| compound | symmetry | theory | result |
|---|---|---|---|
| CoOs(NH3)6(SCN)6 | P-1 | r²SCAN+rVV10 | mean Bader basin volume (Co) 7.8 Å³; mean Bader basin volume (Os) 15.6 Å³; mean Bader basin volume (C) 10.6 Å³; mean Bader basin volume (N) 17.0 Å³; mean Bader basin volume (H) 3.2 Å³; mean Bader basin volume (S) 24.9 Å³ |
| tetragonal In3IrY4 | P4/mmm, tetragonal | r²SCAN | states at the Fermi level 0.47 per eV per atom |
| TiMn6Sn6 | P6/mmm | r²SCAN | quadrupole coupling size (Mn) 31.6 MHz; highest NQR line (Mn) 9.26 MHz |
| tetragonal Zn2RuRe2P3 | I4mm, tetragonal | r²SCAN+rVV10 | formation energy -0.2 eV per atom |